With r2SCAN+U, we obtain for Cs3 Nb2 O8 Pu1 [P-3m1, trigonal] an absolute value of the spin moment μ$_S$ at the Pu site (SOC included) of 4.26 Bohr magnetons.

With DFT-r2SCAN, we obtain for tetragonal Ta$_2$CrRu$_5$B$_2$ [P4/mbm, #127] an absolute value of the spin moment μ$_S$ at the Cr site (SOC included) of 2.11 Bohr magnetons and a total spin magnetic moment with spin-orbit coupling of 1.66 μB per formula unit.